Computed values

Crystal; Symmetry; Functional; Result
YAgIn5; P4/mmm; r2SCAN+SOC; "conventional cell volume 171.7 Å³; number of formula units Z 1"
InBNAs; P-6m2; PET-MAD-S 1.6+D3(BJ) (machine-learned potential); "unit-cell volume (4 atoms) 75.78 Å³; volume per atom 18.95 Å³"
Ta3SbO10; Pmm2; PET-OMat-S (machine-learned potential); "volume of the unit cell 179.3 Å³; number of atoms in the cell 14"
InP; P42/mnm; DFT (PBEsol); volume of the conventional unit cell (8 atoms) 214.3 Å³
InGaSe2; C2/c; DFT (PBEsol); "conventional cell volume 394.1 Å³; number of formula units Z 4"
K3TmSb2; Ibam; DFT (r2SCAN); unit-cell volume (24 atoms) 1008 Å³
Zr3SnO8; P-43m; PET-OMat-S+D3(BJ) (machine-learned potential); "unit cell volume 135.6 Å³; number of atoms in the cell 12"
MoGeSi; I4mm; MACE-MPA-0 (machine-learned potential); "volume of the conventional unit cell 86.86 Å³; number of atoms in the cell 6"